DFT results

* Zn3ScN3 (P63/mmc): r²SCAN unit cell volume (14 atoms) 159.7 Å³
* In2HfI2Cl4 (C2/m): r2SCAN+rVV10 unit cell volume 592.2 Å³, number of atoms in the cell 18
* Cs2NiO3 (Cmme): r2SCAN+rVV10 unit cell volume (Z = 4) 517.7 Å³
* SrNiCuSi (P63mc): PET-OMat-S (machine-learned potential) unit cell volume 153.2 Å³, number of formula units Z 2